DFT-r2SCAN run on ScKSiO4 (#82) finished: calculated density = 2.38 g cm⁻³, formation energy with respect to competing phases = 123 meV atom⁻¹, atomization energy per atom = 6.03 eV per atom
DFT-PBE run on K2HgSnSe4 (I-42m) finished: calculated density = 4.87 g cm⁻³, formation energy with respect to competing phases = -1 meV atom⁻¹, atomization energy per atom = 2.67 eV per atom; vs experiment: K2HgSnSe4 (tetragonal): density 5.237 g/cm³ (X-ray density)
r2SCAN+D4 run on Ti2Nb2S5 (R3m) finished: formation energy from the elements = -1.46 eV per atom
r2SCAN+rVV10 run on Tl2PdI2Br4 (I4/mmm) finished: calculated density = 6.31 g cm⁻³, formation energy with respect to competing phases = 26 meV atom⁻¹, atomization energy per atom = 2.56 eV per atom